DFT results

Formula & Space group & Method & Colour CIELAB (L*) & Colour CIELAB (a*) & Colour CIELAB (b*) & Colour CIELAB (C*) \\
\hline
Y3Au8Al3 & C2/m & r2SCAN & 82 & 1 & 7 & 7 \\
Pt2Cu3Ga8 & Cmmm & r2SCAN & 84 & 0.00 & 1 & 1 \\